With r²SCAN shifted to the HSE06 gap, we obtain for LaY(AsO4)2 [I-4] an ordinary-ray index of refraction at a wavelength of 589 nm of 1.90 and a refractive index for 589 nm light polarised parallel to the c-axis of 1.88. Calculations on AgSc₄P [F4̄3m, no. 216] with r2SCAN yield an average Ag Bader charge of -2.00 e and an average P Bader charge of -2.29 e. With rVV10, we obtain for In₂TeSe [P6̄m2, no. 187] a cell volume per atom of 33.7 A^3/atom. With r²SCAN+rVV10, we obtain for double-layer Mg(OH)₂ (remark: this method failed a lab check: normal stiffness) a normal stiffness K_n of 171.6 GPa/nm. With PBEsol, we obtain for PbRb₄P₂ [R3̄m, no. 166] a lowest zone-center optical phonon frequency (negative if imaginary) of -138.5 cm^-1. With PBEsol, we obtain for InGa4PAs4 [R3m] (+1.5% biaxial strain in the (0001) plane, other dimensions held) an elastic strain energy of 5.162 meV atom⁻¹ and an average of the two in-plane principal stresses (tension taken as positive) of 2.296 GPa. Calculations on FeNi₂Na₂O₆ [C2/m, no. 12] with r²SCAN+U yield an energy above hull (E_hull) of 28 meV atom⁻¹ and a crystal density of 4.41 g cm⁻³. Calculations on Sc3S4 [C2/m] with r2SCAN yield an average Bader volume per Sc atom of 10.2 Å³ and an average Bader volume per S atom of 27.6 Å³. Calculations on conduction electrons in Cd₄Te₃S [Pmm2, no. 25] with r²SCAN + SOC yield a peak relaxation-time-normalized power factor at 300 K of 1.2 ×10¹⁰ W/(m K² s), a peak relaxation-time-normalized power factor at 600 K of 3.4 ×10¹⁰ W/(m K² s) and a peak relaxation-time-normalized power factor at 900 K of 6.1 ×10¹⁰ W/(m K² s). With r²SCAN shifted to the HSE06 gap, we obtain for Cu2CdO3 [Pmmn] a theoretical absorption onset relative to the band gap of 0.46 eV, a threshold energy for direct absorption of 10 per micrometer of 3.10 eV, an α_direct at λ = 589 nm of 0.00 per μm and an ideal solar cell efficiency for a 0.5 μm thick absorber with direct absorption only of 4.0 %. With HSE06, we obtain for Zn substituting for Mo (site 2 of 2) in β-MgMoO4 [C2/m] (1 in 4) an a-axis length of 10.06 angstrom, a unit-cell parameter b of 9.616 angstrom, a lattice parameter c of 7.025 angstrom, a mean distance between the dopant and its 4 nearest neighbours of 1.953 angstrom and a ΔV_atom/V_atom of 0.950 %. Calculations on SiF₄ [I4̄3m, no. 217] with AFQMC on cohesion (against r²SCAN) yield an AFQMC correction to the cohesive energy of 0.03 eV/atom. Calculations on the hexagonal ScB₂(0001)/monoclinic ZnAs₂(010) interface with r²SCAN+rVV10 with HSE06 band edges (remark: this method failed a lab check: a barrier's change between two metals on one substrate) yield an n-type SBH of 0.54 eV and a p-type SBH of 0.34 eV. Calculations on PaCs₃Se₄ [Cmmm, no. 65] with r²SCAN+rVV10 yield an occupied Se 4p band centre relative to the VBM of -1.43 eV. With vdW-DF2, we obtain for a neutral Zr-on-Nb antisite in ZrNbN2 [P63mc] (32-atom cell, from the pure elements) an E_f of -1.50 eV. Calculations on Mo₂Y₅O₁₂ [Pmn2₁, no. 31] (absolute temperature 600 K) with r²SCAN+U yield a median mean free path (MFP) of heat-conducting phonons of 23 nm, a median speed of heat-carrying phonons of 3.5 km s⁻¹ and a τ_median of heat-conducting phonons of 6.0 ps.